Calculations on conduction-band electrons in Bi2GeO5 in Cmc2_1 with HSE06 with spin–orbit coupling yield a thermopower at 600 K for a doping level of 1e+18 cm⁻³ of -541 uV/K, a thermopower at 600 K for a doping level of 1e+19 cm⁻³ of -345 uV/K, a thermopower at 600 K for a doping level of 1e+20 cm⁻³ of -162 uV/K and a thermopower at 600 K for a doping level of 1e+21 cm⁻³ of -29 uV/K.